First-principles data

RhIrIn4 (P4/mmm) by DFT-r2SCAN → unscreened Drude plasma energy 6.07 eV, lowest unscreened intraband plasma energy over electric-field directions 4.57 eV, lowest plasmon energy ħω_pl 12.24 eV, negative of the ratio of the real to the imaginary part of the permittivity at 633 nm 0.17, opaque-surface solar absorptance α_sol 44 %, fraction of daylight transmitted by a 10-nm-thick film 56 %
Ta5Mo4Pd (P4/mmm) by DFT-r2SCAN → unscreened Drude plasma energy 4.80 eV, lowest unscreened intraband plasma energy over electric-field directions 4.30 eV, lowest plasmon energy ħω_pl 14.72 eV, negative of the ratio of the real to the imaginary part of the permittivity at 633 nm 0.13, opaque-surface solar absorptance α_sol 37 %, fraction of daylight transmitted by a 10-nm-thick film 20 %
SrYPd4 (F-43m) by DFT-r2SCAN → unscreened Drude plasma energy 3.86 eV, lowest plasmon energy ħω_pl 8.37 eV, negative of the ratio of the real to the imaginary part of the permittivity at 633 nm 0.42, opaque-surface solar absorptance α_sol 41 %, fraction of daylight transmitted by a 10-nm-thick film 28 %, average interband contribution to Im(ε) in the 800–2500 nm range 33
YPd3Sn2 (P63/mmc) by DFT-r2SCAN → unscreened Drude plasma energy 5.02 eV, lowest unscreened intraband plasma energy over electric-field directions 4.75 eV, lowest plasmon energy ħω_pl 12.50 eV, negative of the ratio of the real to the imaginary part of the permittivity at 633 nm 0.30, opaque-surface solar absorptance α_sol 39 %, fraction of daylight transmitted by a 10-nm-thick film 35 %